- FePt<sub>5</sub> (Cmmm, no. 65): r2SCAN meta-GGA formation energy -0.22 eV per atom
- K<sub>2</sub>CAs<sub>2</sub> (I4/mmm, no. 139): WC formation energy 0.18 eV per atom